Calculated properties

When TcRu2B5 (P-6m2) is calculated with B3LYP, the ρ_calc is 7.89 g/cm^3. When cubic LiAl3 (Pm-3m) (on the lattice of RhAl3) is calculated with WC, the computed bandgap energy is 0.00 eV. When LiI (Fm-3m) (+2% uniaxial strain along [001]) is calculated with DFT-PBE, the minimum optical phonon frequency ω_min at the Γ point (imaginary modes negative) is 42.03 cm^-1. We ran PET-OMat-S (machine-learned potential) on tetragonal GaAl2N2As (I-4m2) and found that its Voigt–Reuss–Hill shear modulus is 53.76 GPa, its modulus of elasticity (Hill average) is 140.2 GPa, its elastic stiffness coefficient c11 is 162.1 GPa, its elastic stiffness coefficient c12 is 101.1 GPa, its elastic stiffness coefficient c13 is 91.45 GPa and its elastic stiffness coefficient c33 is 179.0 GPa.